Calculated properties

Na3W4O12 in Im-3 by r2SCAN → volume of the unit cell (38 atoms) 451.4 Å³
Cu3AgAl4O8 in R-3m by MACE-MPA-0 (machine-learned potential) → unit cell volume (hexagonal axes) 510.5 Å³, number of formula units Z 3, volume per atom 10.64 Å³
MoPtGe in P2_1/m by HSE06 → cell volume 91.31 Å³, number of atoms in the cell 6, volume per atom 15.22 Å³
SrZrO3 in Pnma by r2SCANh → unit-cell volume (Z = 4) 276.2 Å³